TaWMoAs3 in No. 6 | DFT (LDA) | cell volume V (6 atoms) 96.45 Å³ | volume per atom 16.08 Å³
Ag | DFT (LDA) | cell volume (4 atoms) 64.08 Å³ | volume per atom 16.02 Å³
Al2SbAs in No. 65 | DFT-HSE06 | cell volume 436.6 Å³ | number of formula units Z 4
ordered Zr0.75Ti0.25O2 in No. 8 | DFT-HSE06 | cell volume V 336.6 Å³ | number of atoms in the cell 24
LiBi in No. 166 | TPSS | volume of the unit cell (hexagonal axes) 142.1 Å³ | number of atoms in the cell 6
TaNbWRu3 in No. 99 | TM | volume of the conventional unit cell (Z = 1) 92.77 Å³
Zr3Pd4As4 in Pm | DFT-r2SCAN | unit cell volume 200.6 Å³ | number of atoms in the cell 11
ScGeSbTe4 in No. 67 | DFT-PBE | volume of the conventional unit cell 865.7 Å³ | number of formula units Z 4
TaW2Ru in C2/m | MS0 | unit cell volume 124.3 Å³ | number of formula units Z 2 | volume per atom 15.54 Å³
rock-salt NbC in Fm-3m | DFT-r2SCAN | conventional cell volume 89.98 Å³ | number of formula units Z 4
Sb6SeS5 in No. 1 | rev-vdW-DF2 | cell volume V 321.6 Å³ | number of formula units Z 1
Ag2Ga2SSe3 in No. 5 | DFT-r2SCAN | cell volume V (16 atoms) 382.4 Å³
CaMg7Al5 in No. 44 | DFT-r2SCAN | cell volume 544.2 Å³ | number of formula units Z 2
Fr3K2AgSbP in No. 160 | DFT-PBEsol | unit cell volume (hexagonal axes, 24 atoms) 915.6 Å³
MnGeSSe in No. 6 | DFT (LDA) (remark: doubtful) | unit cell volume (Z = 2) 149.2 Å³ | volume per atom 18.65 Å³
Zn7S3Te3Se in No. 8 | MACE-MPA-0 (machine-learned potential) | unit cell volume 688.3 Å³ | number of atoms in the cell 28
LaErCl6 in P-3 | r2SCAN+rVV10 | unit cell volume 393.4 Å³ | number of atoms in the cell 16
C12H4N2Se2 in No. 2 | r2SCAN+rVV10 | volume of the conventional unit cell (Z = 2) 504.2 Å³ | volume per atom 12.61 Å³
Fe3Pd12Pt in No. 123 | DFT-r2SCAN | cell volume V 232.6 Å³ | number of formula units Z 1
MgCd2Sn2Se5 in No. 160 | DFT-HSE06 | unit-cell volume (hexagonal axes) 726.5 Å³ | number of atoms in the cell 30
Sn3GeO4 in Cm | DFT (LDA) | volume of the conventional unit cell 256.2 Å³ | number of atoms in the cell 16
InGaBN3 in Cm | DFT-PBEsol | unit cell volume (12 atoms) 124.4 Å³
AuCuIn2Te4 in No. 121 | DFT-r2SCAN | cell volume 508.4 Å³ | number of formula units Z 2 | volume per atom 31.78 Å³
HgZnSeTe in No. 160 | B3LYP+SOC | conventional cell volume (hexagonal axes) 736.0 Å³ | number of formula units Z 6 | volume per atom 30.67 Å³
La9O9(O3)(O2)4 in No. 8 | DFT-r2SCAN | unit-cell volume (58 atoms) 909.4 Å³
CsCdAuS2 in No. 67 | optB88-vdW | cell volume V (Z = 4) 568.4 Å³
InAlB2As4 in No. 121 | DFT-HSE06 | volume of the unit cell 304.3 Å³ | number of formula units Z 2
VAsTe in No. 71 | PET-OMat-S (machine-learned potential) | conventional cell volume (12 atoms) 228.0 Å³
TaZr2N3 in No. 139 | DFT-r2SCAN | unit cell volume (12 atoms) 138.8 Å³ | volume per atom 11.57 Å³
Zn4MoO7 in R3 | DFT-r2SCAN | cell volume (hexagonal axes) 639.7 Å³ | number of formula units Z 3 | volume per atom 17.77 Å³
Zr2TiS4Se2 in Cm | PET-OMat-S+D3(BJ) (machine-learned potential) | conventional cell volume (Z = 2) 387.1 Å³ | volume per atom 21.50 Å³
SrAg2S2 in No. 141 | DFT-r2SCAN | volume of the unit cell 477.6 Å³ | number of atoms in the cell 20